At the r2SCAN level, trigonal SrRhIrP₂ (space group P3₂21) shows an EFG tensor eigenvalue V_zz for Sr of 3.12 ×10²¹ V/m², an EFG asymmetry parameter η at the Sr site of 0.86, an absolute value of eQV_zz/h at the strontium nucleus of 23.0 MHz, a Sr NQR frequency ν_NQR (highest line) of 3.60 MHz, an EFG tensor eigenvalue V_zz for Rh of 8.17 ×10²¹ V/m² and an EFG asymmetry parameter η at the Rh site of 0.32.
At the r2SCAN level, orthorhombic La₂CeAu₂Zn₂Si₄ (space group Immm) shows an EFG tensor eigenvalue V_zz for La of 3.85 ×10²¹ V/m², an absolute value of eQV_zz/h at the lanthanum nucleus of 19.2 MHz, a La NQR frequency ν_NQR (highest line) of 4.01 MHz, an EFG tensor eigenvalue V_zz for Zn of -3.71 ×10²¹ V/m² and an EFG asymmetry parameter η at the Zn site of 0.03.
According to r²SCAN+rVV10, monoclinic Ba₃ScSb₃ (space group P2₁/c) has an EFG tensor eigenvalue V_zz for Sc of 2.32 ×10²¹ V/m², an EFG asymmetry parameter η at the Sc site of 0.19, an absolute value of eQV_zz/h at the scandium nucleus of 12.3 MHz and a Sc NQR frequency ν_NQR (highest line) of 2.63 MHz.
At the r²SCAN+rVV10 level, triclinic BaCeAg₂Cl₈ (space group P1̄) shows an EFG tensor eigenvalue V_zz for Ag of -2.74 ×10²¹ V/m², an EFG asymmetry parameter η at the Ag site of 0.43, an EFG tensor eigenvalue V_zz for Ba of 4.46 ×10²¹ V/m², an EFG asymmetry parameter η at the Ba site of 0.94, an absolute value of eQV_zz/h at the barium nucleus of 25.4 MHz and a Ba NQR frequency ν_NQR (highest line) of 14.5 MHz.
At the r2SCAN level, Cs2Au3H6 (space group C2/m) shows an EFG tensor eigenvalue V_zz for Cs of -4.09 ×10²¹ V/m², an EFG asymmetry parameter η at the Cs site of 0.45, an absolute value of eQV_zz/h at the cesium nucleus of 0.339 MHz and a Cs NQR frequency ν_NQR (highest line) of 0.071 MHz.
At the r2SCAN level, orthorhombic WCoPt (space group Imm2) shows an EFG tensor eigenvalue V_zz for W of -5.68 ×10²¹ V/m², an EFG tensor eigenvalue V_zz for Co of -6.59 ×10²¹ V/m², an EFG asymmetry parameter η at the Co site of 0.06, an absolute value of eQV_zz/h at the cobalt nucleus of 67.0 MHz and a Co NQR frequency ν_NQR (highest line) of 14.3 MHz.
According to r2SCAN, HfZr2Co (space group Pnma) has an EFG tensor eigenvalue V_zz for Hf of -11.4 ×10²¹ V/m², an EFG asymmetry parameter η at the Hf site of 0.88, an absolute value of eQV_zz/h at the hafnium nucleus of 927 MHz, a Hf NQR frequency ν_NQR (highest line) of 182 MHz, an EFG tensor eigenvalue V_zz for Zr of 5.77 ×10²¹ V/m² and an EFG asymmetry parameter η at the Zr site of 0.34.
At the r2SCAN level, trigonal ZnGa₄Al₇ (space group P3̄m1) shows an EFG tensor eigenvalue V_zz for Zn of -2.22 ×10²¹ V/m², an EFG asymmetry parameter η at the Zn site of 0.00, an absolute value of eQV_zz/h at the zinc nucleus of 6.56 MHz and a Zn NQR frequency ν_NQR (highest line) of 1.97 MHz.
At the r2SCAN level, In2Ga2Sn (space group C2/m) shows an EFG tensor eigenvalue V_zz for Sn of -7.54 ×10²¹ V/m² and an EFG asymmetry parameter η at the Sn site of 0.33.
At the r2SCAN level, MgRh2Ga (space group P4/mmm) shows an EFG tensor eigenvalue V_zz for Ga of -2.00 ×10²¹ V/m², an EFG asymmetry parameter η at the Ga site of 0.00, an absolute value of eQV_zz/h at the gallium nucleus of 8.27 MHz and a Ga NQR frequency ν_NQR (highest line) of 4.14 MHz.
According to r2SCAN, Sc4Rh2PdGa (space group R-3m) has an EFG tensor eigenvalue V_zz for Ga of 0.48 ×10²¹ V/m², an EFG asymmetry parameter η at the Ga site of 0.00, an absolute value of eQV_zz/h at the gallium nucleus of 1.97 MHz and a Ga NQR frequency ν_NQR (highest line) of 0.984 MHz.
According to r²SCAN+rVV10, triclinic C₇H₅NdO₇S (space group P1̄) has an EFG tensor eigenvalue V_zz for S of -3.80 ×10²¹ V/m², an EFG asymmetry parameter η at the S site of 0.59, an absolute value of eQV_zz/h at the sulfur nucleus of 6.38 MHz and a S NQR frequency ν_NQR (highest line) of 3.37 MHz.
At the r2SCAN level, hexagonal NbNiSn (space group P6₃/mmc) shows an EFG tensor eigenvalue V_zz for Nb of -16.9 ×10²¹ V/m², an EFG asymmetry parameter η at the Nb site of 0.00, an absolute value of eQV_zz/h at the niobium nucleus of 131 MHz, a Nb NQR frequency ν_NQR (highest line) of 21.8 MHz, an EFG tensor eigenvalue V_zz for Ni of -4.02 ×10²¹ V/m² and an EFG asymmetry parameter η at the Ni site of 0.00.
At the r2SCAN level, TiV2W2 (space group P21/m) shows an EFG tensor eigenvalue V_zz for Ti of -0.41 ×10²¹ V/m², an EFG asymmetry parameter η at the Ti site of 0.92, an absolute value of eQV_zz/h at the titanium nucleus of 2.46 MHz and a Ti NQR frequency ν_NQR (highest line) of 0.478 MHz.
According to r2SCAN, trigonal SrAl₂C₂ (space group P3̄m1) has an EFG tensor eigenvalue V_zz for Sr of -9.64 ×10²¹ V/m², an EFG asymmetry parameter η at the Sr site of 0.00, an absolute value of eQV_zz/h at the strontium nucleus of 71.1 MHz, a Sr NQR frequency ν_NQR (highest line) of 11.8 MHz, an EFG tensor eigenvalue V_zz for Al of 0.85 ×10²¹ V/m² and an EFG asymmetry parameter η at the Al site of 0.00.
At the r2SCAN level, perovskite-type Sc₃InB shows an EFG tensor eigenvalue V_zz for Sc of -10.0 ×10²¹ V/m², an EFG asymmetry parameter η at the Sc site of 0.00, an absolute value of eQV_zz/h at the scandium nucleus of 53.3 MHz, a Sc NQR frequency ν_NQR (highest line) of 11.4 MHz, an EFG tensor eigenvalue V_zz for In of 0.00 ×10²¹ V/m² and an EFG tensor eigenvalue V_zz for B of 0.00 ×10²¹ V/m².
According to r²SCAN+rVV10, KAg5Cl8 (space group P-1) has an EFG tensor eigenvalue V_zz for K of -1.48 ×10²¹ V/m², an EFG asymmetry parameter η at the K site of 0.37, an absolute value of eQV_zz/h at the potassium nucleus of 2.16 MHz and a K NQR frequency ν_NQR (highest line) of 1.11 MHz.
According to r²SCAN+U, monoclinic BaMgFeF₇ (space group P2₁/c) has an EFG tensor eigenvalue V_zz for Ba of -5.08 ×10²¹ V/m², an EFG asymmetry parameter η at the Ba site of 0.92, an absolute value of eQV_zz/h at the barium nucleus of 29.0 MHz, a Ba NQR frequency ν_NQR (highest line) of 16.4 MHz, an EFG tensor eigenvalue V_zz for Mg of -1.21 ×10²¹ V/m² and an EFG asymmetry parameter η at the Mg site of 0.10.
According to r2SCAN, tetragonal TiTa₂Si₂ (space group P4/mbm) has an EFG tensor eigenvalue V_zz for Ti of -0.96 ×10²¹ V/m², an EFG asymmetry parameter η at the Ti site of 0.00, an absolute value of eQV_zz/h at the titanium nucleus of 5.71 MHz, a Ti NQR frequency ν_NQR (highest line) of 1.22 MHz, an EFG tensor eigenvalue V_zz for Ta of -4.14 ×10²¹ V/m² and an EFG asymmetry parameter η at the Ta site of 0.32.
At the r2SCAN level, tetragonal SrScRh₂ (space group P4/mmm) shows an EFG tensor eigenvalue V_zz for Sr of -7.24 ×10²¹ V/m², an EFG asymmetry parameter η at the Sr site of 0.00, an absolute value of eQV_zz/h at the strontium nucleus of 53.4 MHz, a Sr NQR frequency ν_NQR (highest line) of 8.90 MHz, an EFG tensor eigenvalue V_zz for Sc of 1.04 ×10²¹ V/m² and an EFG asymmetry parameter η at the Sc site of 0.00.
At the r²SCAN+U+rVV10 level, Cs3NiCl7 (space group P4/mbm) shows an EFG tensor eigenvalue V_zz for Ni of -2.52 ×10²¹ V/m², an EFG asymmetry parameter η at the Ni site of 0.04, an absolute value of eQV_zz/h at the nickel nucleus of 9.87 MHz and a Ni NQR frequency ν_NQR (highest line) of 4.94 MHz.
According to r²SCAN+U, tetragonal MgNiO₂ (space group P4/mmm) has an EFG tensor eigenvalue V_zz for Mg of 0.051 ×10²¹ V/m², an EFG asymmetry parameter η at the Mg site of 0.13, an absolute value of eQV_zz/h at the magnesium nucleus of 0.244 MHz, a Mg NQR frequency ν_NQR (highest line) of 0.073 MHz, an EFG tensor eigenvalue V_zz for Ni of -0.46 ×10²¹ V/m² and an EFG asymmetry parameter η at the Ni site of 0.03.
According to r2SCAN, tetragonal HfTiRh₂ (space group P4/mmm) has an EFG tensor eigenvalue V_zz for Hf of -3.85 ×10²¹ V/m², an EFG asymmetry parameter η at the Hf site of 0.00, an absolute value of eQV_zz/h at the hafnium nucleus of 314 MHz, a Hf NQR frequency ν_NQR (highest line) of 67.3 MHz, an EFG tensor eigenvalue V_zz for Ti of -0.42 ×10²¹ V/m² and an EFG asymmetry parameter η at the Ti site of 0.00.
At the r2SCAN level, tetragonal Y₂Pd₃ZnGe₄ (space group P4̄m2) shows an EFG tensor eigenvalue V_zz for Y of 4.81 ×10²¹ V/m², an EFG asymmetry parameter η at the Y site of 0.02, an EFG tensor eigenvalue V_zz for Zn of -1.39 ×10²¹ V/m², an EFG asymmetry parameter η at the Zn site of 0.00, an absolute value of eQV_zz/h at the zinc nucleus of 4.11 MHz and a Zn NQR frequency ν_NQR (highest line) of 1.23 MHz.